Calculated properties

Compound, Space group, Theory, VB1–VB2 splitting [eV]
Cl₃PS₄Sn₃, R3, r2SCAN+rVV10, 0.08